[PBEsol] orthorhombic ZnGeN2 (Pna21, No. 33): conventional cell volume = 182.2 Å³, number of atoms in the cell = 16
[OFR2] MgNiSi (P4/nmm, No. 129): conventional cell volume = 88.20 Å³, number of atoms in the cell = 6